Calculated properties

* Lu₂BiSbO₆ [R3]: r²SCAN unit cell volume (hexagonal axes, Z = 3) 498.8 Å³
* HfTiB4 [P6/mmm]: r²SCAN unit cell volume 55.20 Å³, number of formula units Z 1
* Ni₃Co₂Pt [Pm]: EAM (force field) cell volume V (Z = 2) 136.7 Å³
* BOF [Pmn21]: r²SCAN unit-cell volume (Z = 2) 54.36 Å³, volume per atom 9.060 Å³
* MgSnO₂ [P4mm]: DFT-LDA unit cell volume 66.54 Å³, number of atoms in the cell 4
* Pd₃In [Pm3̄m]: GGA-PBEsol unit cell volume (Z = 1) 62.57 Å³
* Ta2Si [Pnma]: r²SCAN unit cell volume (Z = 4) 194.8 Å³, volume per atom 16.23 Å³
* lanthanum(III) fluoride (LaF₃) [Pmmn]: r²SCAN volume of the unit cell (Z = 2) 101.4 Å³
* La₂Ta₂C₃ [C2/m]: PET-OMat-S (machine-learned potential) unit cell volume 246.4 Å³, number of atoms in the cell 14, volume per atom 17.60 Å³
* Ca3AuN [Pm-3m]: r²SCAN cell volume V 110.9 Å³, number of formula units Z 1
* MgGeTeO₆ [P3̄1c]: r²SCAN unit cell volume (Z = 2) 193.9 Å³
* HfTiV₄H₈ [I4̄]: GGA-PBE volume of the unit cell 220.9 Å³, number of formula units Z 2, volume per atom 7.889 Å³
* titanium(IV) oxide (TiO₂) [P6₃/mmc]: GGA-PBEsol volume of the unit cell (Z = 4) 290.4 Å³, volume per atom 24.20 Å³
* Li₅CuN₂ [Pmmm]: HSE unit-cell volume 85.04 Å³, number of formula units Z 1
* Na₄MnTe₂Cl₂ [I4/mmm]: SevenNet-l3i5 (machine-learned potential) (remark: not the ground state) unit cell volume (18 atoms) 480.3 Å³, volume per atom 26.68 Å³
* Li₂PbSiO₄ [P3₁21]: GGA-PBEsol unit cell volume (24 atoms) 278.0 Å³, volume per atom 11.58 Å³